Simulation summary

compound; symmetry; system; functional; remark; result
GaCaSrGeN; P2_1/m; T = 600 K; r²SCAN; -; "κL,a 1.8 W/mK; κph ∥ b 2.4 W/mK; lattice thermal conductivity along the c axis 1.2 W/mK"
ordered Sc2Te2.5Se0.5; C2/m; T = 600 K; r2SCAN+rVV10; -; "κL,a 1.2 W/mK; κph ∥ b 2.0 W/mK; lattice thermal conductivity along the c axis 0.91 W/mK"
CaSr2Ba3Te6; C2/m; T = 600 K; r2SCAN+rVV10; -; "phonon thermal conductivity 2.3 W/mK; phonon thermal conductivity of the isotopically pure crystal 2.3 W/mK; lattice thermal conductivity κL for 100 nm grains 1.8 W/mK; lattice thermal diffusivity 2.2 mm²/s; volumetric heat capacity at constant volume 1.05 MJ/(m³ K); heat-capacity-weighted mean anharmonic linewidth relative to frequency (%) 3.1"
VZrO4; C2/m; T = 300 K; r2SCAN+U; -; "phonon thermal conductivity 6.1 W/mK; phonon thermal conductivity of the isotopically pure crystal 6.1 W/mK; lattice thermal conductivity κL for 100 nm grains 4.3 W/mK; lattice thermal diffusivity 2.6 mm²/s; volumetric heat capacity at constant volume 2.36 MJ/(m³ K); heat-capacity-weighted mean anharmonic linewidth relative to frequency (%) 2.7"
SrGa2O4; P21/c; at 300 K; r²SCAN; -; "phonon thermal conductivity 1.5 W/mK; phonon thermal conductivity of the isotopically pure crystal 1.5 W/mK; lattice thermal conductivity κL for 100 nm grains 1.3 W/mK; lattice thermal diffusivity 0.67 mm²/s; volumetric heat capacity at constant volume 2.27 MJ/(m³ K); heat-capacity-weighted mean anharmonic linewidth relative to frequency (%) 2.9"
FeRb3S3; Cmce; T = 300 K; r2SCAN+rVV10; -; "phonon thermal conductivity 0.60 W/mK; phonon thermal conductivity of the isotopically pure crystal 0.60 W/mK; lattice thermal conductivity κL for 100 nm grains 0.53 W/mK; lattice thermal diffusivity 0.46 mm²/s; volumetric heat capacity at constant volume 1.31 MJ/(m³ K); heat-capacity-weighted mean anharmonic linewidth relative to frequency (%) 5.7"
1T-PtTe2; -; T = 600 K; r2SCAN+rVV10; "metallic, and in good metals electrons carry most of the heat; by r2SCAN, their part is 22 W/(m K) at 300 K; the lattice part leaves out scattering by electrons, so may be too high"; "κL,a 8.5 W/mK; κph ∥ b 8.5 W/mK; lattice thermal conductivity along the c axis 1.6 W/mK"
PaLaBa2O6; P2_1/c; T = 300 K; r²SCAN; -; "phonon thermal conductivity 1.9 W/mK; phonon thermal conductivity of the isotopically pure crystal 1.9 W/mK; lattice thermal conductivity κL for 100 nm grains 1.5 W/mK; lattice thermal diffusivity 0.94 mm²/s; volumetric heat capacity at constant volume 2.03 MJ/(m³ K); heat-capacity-weighted mean anharmonic linewidth relative to frequency (%) 4.7"